First-principles data

According to r2SCAN+U+rVV10 shifted to the HSE06 gap, CsMoH2Cl8 in P-1, #2 has a refractive index in the long-wavelength limit of 2.05, a high-frequency dielectric constant of 4.19, a refractive index at a wavelength of 589 nm of 2.51, a Δn(λ → ∞) of 0.129, an optical birefringence at 589 nm of 0.195 and a lowest photon energy with direct absorption coefficient α_dir ≥ 1 μm⁻¹ of 2.01 eV.